First-principles data

compound & space group & theory & result \\
\hline
CsCl-type LuHg & Pm-3m & PET-OMAD-S (machine-learned potential) & unit cell volume (2 atoms) 46.29 Å³ \\
Cu2HgSiTe2Se2 & C2, #5 & r2SCAN+rVV10 & unit cell volume 396.8 Å³; number of atoms in the cell 16 \\
RhAg3Zn4 & P4/mmm & r²SCAN & unit cell volume 119.5 Å³; number of atoms in the cell 8 \\
KLiCrCl6 & F-43m, #216 & SevenNet-l3i5 (machine-learned potential) & unit cell volume 933.6 Å³; number of formula units Z 4; volume per atom 25.93 Å³ \\
ordered SrZr0.5Ti0.5O3 & P4/mmm, #123 & SevenNet-0 (machine-learned potential) & unit cell volume (10 atoms) 136.1 Å³; volume per atom 13.61 Å³ \\
Sr4Bi2S & I4/mmm & GGA-PBEsol & unit cell volume (14 atoms) 513.9 Å³ \\
Si2GeSn & P3m1 & WC & unit cell volume 97.50 Å³; number of atoms in the cell 4 \\
Hf4TaOs5 & P4/mmm & r²SCAN & unit cell volume (Z = 1) 168.1 Å³; volume per atom 16.81 Å³ \\
Ta4WMo3 & Pmmm, #47 & r²SCAN & unit cell volume 133.7 Å³; number of formula units Z 1 \\
LiSi2As3 & Imm2 & r2SCAN+SOC & unit cell volume 258.1 Å³; number of atoms in the cell 12 \\
NiCoO2 & R-3m, #166 & GGA-PBEsol & unit cell volume (hexagonal axes) 110.9 Å³; number of atoms in the cell 12 \\
Pt2GaSe2 & P63/mmc, #194 & rev-vdW-DF2 & unit cell volume 190.1 Å³; number of atoms in the cell 10; volume per atom 19.01 Å³ \\
NbFe6Al6 & Immm, #71 & r²SCAN & unit cell volume 348.7 Å³; number of atoms in the cell 26 \\
La2HfTiO4N2 & P21 & r²SCAN & unit cell volume 262.4 Å³; number of atoms in the cell 20 \\
Sr3Ca4 & Cm, #8 & WC & unit cell volume (Z = 2) 603.3 Å³; volume per atom 43.09 Å³ \\
Pd2AuGaO5 & P2/m, #10 & r²SCAN & unit cell volume 466.9 Å³; number of formula units Z 4; volume per atom 12.97 Å³ \\
Na2GeHTe3O12F & Cm, #8 & r²SCAN & unit cell volume 498.0 Å³; number of formula units Z 2 \\
YO(OH) & P21/m & r²SCAN & unit cell volume (8 atoms) 88.32 Å³ \\
Sn3Se4Te2 & P-3m1 & rVV10 & unit cell volume 258.3 Å³; number of atoms in the cell 9 \\
ZrPt5As & P4/mmm, #123 & OFR2 & unit cell volume (Z = 1) 115.4 Å³; volume per atom 16.48 Å³ \\
TiMoC2 & P4/mmm, #123 & r²SCAN & unit cell volume (4 atoms) 40.67 Å³ \\
SnSiO4 & P-3m1, #164 & SevenNet-0 (machine-learned potential) & unit cell volume 269.9 Å³; number of formula units Z 2 \\
BaIn2Ga2 & I4/mmm, #139 & GGA-PBEsol & unit cell volume 250.7 Å³; number of atoms in the cell 10; volume per atom 25.07 Å³ \\
D023 TiAl3 & I4/mmm & GGA-PBEsol & unit cell volume (16 atoms) 247.5 Å³ \\